| formula | space group | case | functional | remark | result |
|---|---|---|---|---|---|
| CaMoN3 | C2/m | (111) surface | DFT-r2SCAN | - | surface ionization energy 4.63 eV |
| La₂Zr₂O₅Se₂ (001) | I4/mmm, no. 139 | terminated by Se over La, from the bulk band edges | DFT-r2SCAN | - | surface ionization energy 6.11 eV |
| hexagonal K₂SiF₆ (213̄0) | P6₃mc, no. 186 | terminated by F over F, half a layer of F, half a layer of K, half a layer of F, F, KSi and F, from the bulk band edges | DFT-HSE06 | - | surface ionization energy 10.03 eV |
| tetragonal CuCr₂O₄ (110) | I4₁/amd, no. 141 | terminated by 2 O over 2 Cr, from the bulk band edges | DFT-HSE06 | - | surface ionization energy 6.24 eV |
| Cu₂GaAlSe₂S₂ (110) | C2, no. 5 | terminated by Se over Al, from the bulk band edges | DFT-r2SCAN | - | surface ionization energy 5.24 eV |
| CuGaOS | P21/c | (001) surface, 14.7 Å film | DFT-r2SCAN | - | surface ionization energy 5.03 eV |
| Mg2SnO4 | P4122 | (001) surface, ending in half a plane of Mg over MgSnO4, from the bulk band edges | DFT-r2SCAN | - | surface ionization energy 6.58 eV |
| CsSmZnTe3 | Cmcm | (010) surface, ending in Cs over 2 Te, from the bulk band edges | DFT-HSE06 | 4f levels left out | surface ionization energy 3.18 eV |
| SrTaF7 | P21/m | (010) surface, 14.4 Å film | HSE12s | - | surface ionization energy 11.46 eV |
| CdSn₄Se₅ (100) | I4/m, no. 87 | 9.3 Å slab | DFT-HSE06 | - | surface ionization energy 4.61 eV |
| SnN₂Se₂ (100) | C2/m, no. 12 | terminated by Se over N, from the bulk band edges | DFT-HSE06 | - | surface ionization energy 6.77 eV |
| InGa₂TeSe₂ | - | atomically thin sheet, in-plane uniaxial ε = +3%, ⊥ shortest lattice translation, other dimensions kept constant | SCAN | doubtful | ionization potential 5.50 eV |
| wurtz-stannite Cu₂CdSiS₄ (120) | - | terminated by CuS over CdS and S, from the bulk band edges | DFT-r2SCAN | - | surface ionization energy 5.01 eV |
| In₂ZrI₆ | R3̄, no. 148 | atomically thin sheet, N = 2 layers | DFT-HSE06 | doubtful: the run may have ended in a false, metastable or unconverged electronic or spin state | surface ionization energy 5.94 eV |
| ZnAl₂S₄ (110) | I4̄, no. 82 | terminated by half a layer of AlS₂ over ZnAlS₂, from the bulk band edges | DFT-HSE06 | - | surface ionization energy 8.00 eV |
| C₆O₁₀N₁₀F₂ (102̄) | P2₁/c, no. 14 | - | r2SCAN+rVV10 | - | surface ionization energy 8.09 eV |
| CuMgVO₄ (010) | Cmcm, no. 63 | terminated by 2 O over Cu, from the bulk band edges | DFT-HSE06 | - | surface ionization energy 6.76 eV |
| Mg27TeSe26 | F-43m | (110) surface | DFT-r2SCAN | - | surface ionization energy 6.35 eV |
| Ba2CoO4 | Pnma | (001) surface | DFT-r2SCAN | - | surface ionization energy 3.41 eV |
| beta-As₂Te₃ (0001) | - | terminated by Te over As, from the bulk band edges | DFT-HSE06 | - | surface ionization energy 4.87 eV |
| α-Sr₃(PO₄)₂ (101̄1) | - | terminated by half a layer of Sr over Sr and O, from the bulk band edges | DFT-r2SCAN | - | surface ionization energy 4.76 eV |
| wurtzite-derived MgGeN₂ (010) | - | terminated by N over MgGe, from the bulk band edges | DFT-HSE06 | - | surface ionization energy 6.43 eV |
| TiV₂O₄ (100) | Fd3̄m, no. 227 | terminated by V₂O₄ over Ti, from the bulk band edges | r2SCAN+U | - | surface ionization energy 3.67 eV |